Simulation summary

According to r2SCAN + spin-orbit coupling, CaMgSi [Pnma] (remark: The undoped crystal's own electrons and holes change the coefficient by 10 μV/K or more up to 10¹⁸ per cm³ at 300 K, up to 10¹⁹ at 600 K and up to 10²⁰ at 900 K, and the second set's often at heavier doping and lower temperature too. Those values, of which some even have their sign reversed, hang on the gap, and on giving electrons and holes the same relaxation time. r2SCAN usually makes a gap too narrow. HSE06 gives these bands a gap of 0.29 eV) has a relaxation-time-normalized electrical conductivity of the undoped crystal parallel to the c axis at 600 K of 1.3 ×10¹⁸ per Ω m s and a relaxation-time-normalized electrical conductivity of the undoped crystal parallel to the c axis at 900 K of 3.9 ×10¹⁸ per Ω m s.
According to r2SCAN + spin-orbit coupling, BiInS3 [P21/m, monoclinic] (remark: The undoped crystal's own electrons and holes change the coefficient by 10 μV/K or more up to 10¹⁸ per cm³ at 900 K, and the second set's often at heavier doping and lower temperature too. Those values hang on the gap, and on giving electrons and holes the same relaxation time. r2SCAN usually makes a gap too narrow. HSE06 gives these bands a gap of 1.39 eV) has a largest principal value of the undoped σ/τ tensor at 600 K of 0.00038 ×10¹⁸ per Ω m s, a largest principal value of the undoped σ/τ tensor at 900 K of 0.021 ×10¹⁸ per Ω m s, an intrinsic conductivity per relaxation time σ/τ at 600 K along the second most conductive axis of 0.00023 ×10¹⁸ per Ω m s, an intrinsic conductivity per relaxation time σ/τ at 900 K along the second most conductive axis of 0.013 ×10¹⁸ per Ω m s, an intrinsic conductivity per relaxation time σ/τ at 600 K along the least conductive axis of 7.9e-05 ×10¹⁸ per Ω m s and an intrinsic conductivity per relaxation time σ/τ at 900 K along the least conductive axis of 0.0045 ×10¹⁸ per Ω m s.
At the r2SCAN + spin-orbit coupling level, Rb2Ba3Cu2Sb2S10 [C2/m, monoclinic] (remark: The undoped crystal's own electrons and holes change the coefficient by 10 μV/K or more up to 10¹⁸ per cm³ at 900 K, and the second set's often at heavier doping and lower temperature too. Those values hang on the gap, and on giving electrons and holes the same relaxation time. r2SCAN usually makes a gap too narrow) shows a largest principal value of the undoped σ/τ tensor at 900 K of 0.0018 ×10¹⁸ per Ω m s, an intrinsic conductivity per relaxation time σ/τ at 900 K along the second most conductive axis of 0.00058 ×10¹⁸ per Ω m s and an intrinsic conductivity per relaxation time σ/τ at 900 K along the least conductive axis of 0.00041 ×10¹⁸ per Ω m s.
According to r2SCAN + spin-orbit coupling, CuGa3As2Se2 [P-4m2] (remark: The undoped crystal's own electrons and holes change the coefficient by 10 μV/K or more up to 10¹⁹ per cm³ at 600 K and up to 10²⁰ at 900 K, and the second set's often at heavier doping and lower temperature too. Those values, of which some even have their sign reversed, hang on the gap, and on giving electrons and holes the same relaxation time. r2SCAN usually makes a gap too narrow. HSE06 gives these bands a gap of 0.91 eV) has an intrinsic a-axis conductivity per unit relaxation time (σa/τ) at room temperature of 0.0077 ×10¹⁸ per Ω m s, an intrinsic a-axis conductivity per unit relaxation time (σa/τ) at T = 600 K of 0.29 ×10¹⁸ per Ω m s, an intrinsic a-axis conductivity per unit relaxation time (σa/τ) at T = 900 K of 1.1 ×10¹⁸ per Ω m s, a relaxation-time-normalized electrical conductivity of the undoped crystal parallel to the c axis at room temperature of 0.0063 ×10¹⁸ per Ω m s, a relaxation-time-normalized electrical conductivity of the undoped crystal parallel to the c axis at 600 K of 0.24 ×10¹⁸ per Ω m s and a relaxation-time-normalized electrical conductivity of the undoped crystal parallel to the c axis at 900 K of 0.94 ×10¹⁸ per Ω m s.
According to r2SCAN + spin-orbit coupling, Ti2GeO6 [P42/mnm, tetragonal] has an intrinsic a-axis conductivity per unit relaxation time (σa/τ) at T = 900 K of 9.2e-05 ×10¹⁸ per Ω m s and a relaxation-time-normalized electrical conductivity of the undoped crystal parallel to the c axis at 900 K of 0.00019 ×10¹⁸ per Ω m s.
According to HSE06 + spin-orbit coupling, SrCdBi2 [I4/mmm, tetragonal] has a σ/τ (undoped, 300 K) of 46 ×10¹⁸ per Ω m s, a σ/τ (undoped, 600 K) of 77 ×10¹⁸ per Ω m s and a σ/τ (undoped, 900 K) of 100 ×10¹⁸ per Ω m s.
At the HSE06 + spin-orbit coupling level, marcasite-type RuAs2 shows a σ/τ (undoped, 600 K) of 0.00088 ×10¹⁸ per Ω m s and a σ/τ (undoped, 900 K) of 0.039 ×10¹⁸ per Ω m s.
According to r2SCAN + spin-orbit coupling, GeSe2 [Ibam, orthorhombic] (remark: The undoped crystal's own electrons and holes change the coefficient by 10 μV/K or more up to 10¹⁸ per cm³ at 900 K, and the second set's often at heavier doping and lower temperature too. Those values hang on the gap, and on giving electrons and holes the same relaxation time. r2SCAN usually makes a gap too narrow. HSE06 gives these bands a gap of 1.71 eV) has a σ/τ (undoped, 600 K) of 8.2e-05 ×10¹⁸ per Ω m s and a σ/τ (undoped, 900 K) of 0.0067 ×10¹⁸ per Ω m s.
According to r2SCAN + spin-orbit coupling, Ag2HgSnSe2S2 [C2, monoclinic] (remark: The undoped crystal's own electrons and holes change the coefficient by 10 μV/K or more up to 10¹⁸ per cm³ at 300 K, up to 10¹⁹ at 600 K and up to 10²⁰ at 900 K, and the second set's often at heavier doping and lower temperature too. Those values, of which some even have their sign reversed, hang on the gap, and on giving electrons and holes the same relaxation time. r2SCAN usually makes a gap too narrow. HSE06 gives these bands a gap of 0.74 eV) has an intrinsic conductivity per relaxation time σ/τ at room temperature along the least conductive axis of 0.020 ×10¹⁸ per Ω m s, an intrinsic conductivity per relaxation time σ/τ at 600 K along the least conductive axis of 0.42 ×10¹⁸ per Ω m s and an intrinsic conductivity per relaxation time σ/τ at 900 K along the least conductive axis of 1.4 ×10¹⁸ per Ω m s.
At the HSE06 + spin-orbit coupling level, CuScZrS4 [Imma] shows an intrinsic a-axis conductivity per unit relaxation time (σa/τ) at T = 600 K of 0.0029 ×10¹⁸ per Ω m s, an intrinsic a-axis conductivity per unit relaxation time (σa/τ) at T = 900 K of 0.063 ×10¹⁸ per Ω m s, a σb/τ (undoped, 600 K) of 0.0034 ×10¹⁸ per Ω m s, a σb/τ (undoped, 900 K) of 0.073 ×10¹⁸ per Ω m s, a relaxation-time-normalized electrical conductivity of the undoped crystal parallel to the c axis at 600 K of 0.0026 ×10¹⁸ per Ω m s and a relaxation-time-normalized electrical conductivity of the undoped crystal parallel to the c axis at 900 K of 0.053 ×10¹⁸ per Ω m s.
According to HSE06 + spin-orbit coupling, CsGa7 [R-3m, rhombohedral] has a σ/τ (undoped, 300 K) of 130 ×10¹⁸ per Ω m s, a σ/τ (undoped, 600 K) of 130 ×10¹⁸ per Ω m s and a σ/τ (undoped, 900 K) of 120 ×10¹⁸ per Ω m s.
According to r2SCAN + spin-orbit coupling, BaSiTe3 [P-1, triclinic] (remark: The undoped crystal's own electrons and holes change the coefficient by 10 μV/K or more up to 10¹⁸ per cm³ at 900 K, and the second set's often at heavier doping and lower temperature too. Those values hang on the gap, and on giving electrons and holes the same relaxation time. r2SCAN usually makes a gap too narrow. HSE06 gives these bands a gap of 1.43 eV) has a largest principal value of the undoped σ/τ tensor at 600 K of 0.00038 ×10¹⁸ per Ω m s, a largest principal value of the undoped σ/τ tensor at 900 K of 0.023 ×10¹⁸ per Ω m s, an intrinsic conductivity per relaxation time σ/τ at 600 K along the second most conductive axis of 0.00014 ×10¹⁸ per Ω m s, an intrinsic conductivity per relaxation time σ/τ at 900 K along the second most conductive axis of 0.0091 ×10¹⁸ per Ω m s, an intrinsic conductivity per relaxation time σ/τ at 600 K along the least conductive axis of 7.8e-05 ×10¹⁸ per Ω m s and an intrinsic conductivity per relaxation time σ/τ at 900 K along the least conductive axis of 0.0056 ×10¹⁸ per Ω m s.